| formula | space group | case | theory | remark | unrelaxed formation energy [eV] | change of net moment [μB] |
|---|---|---|---|---|---|---|
| orthorhombic perovskite ScYO3 | - | neutral O vacancy, Wyckoff position 8d at (0.19, 0.57, 0.69), in the O-rich limit | r2SCAN meta-GGA | - | 7.06 | 0.0 |
| AuPS4 | P-1 | neutral P vacancy, P-rich | r2SCAN+rVV10 | ends as S on P's site beside a vacancy of S | 6.66 | 1 |